Computed values

With r²SCAN, we obtain for CuAu6In2 in P4_2/mnm, #136 a (ρλ)_max (worst transport axis) of 13.3 ×10⁻¹⁶ Ω m². Calculations on La4SiAs2Se in P2/m, #10 with r2SCAN+rVV10 (remark: metallic, and in good metals electrons carry most of the heat) yield a Pugh's ductility index (B/G) of 1.69, a longitudinal elastic wave velocity (v_l) of 4.61 km/s, a transverse elastic wave velocity v_t of 2.65 km/s, a Debye velocity of 2.95 km/s, a Debye temperature of 284 K and a minimum phonon thermal conductivity of 0.58 W/m·K.